Simulation summary

* CdZnS₂ (P4̄m2): PBEsol's bands and phonons, by Fröhlich's formula Fröhlich coupling α of the more strongly coupled carrier 0.9
* half-Heusler LiMgP (F-43m): PBEsol's bands and phonons, by Fröhlich's formula Fröhlich coupling α of the more strongly coupled carrier 0.8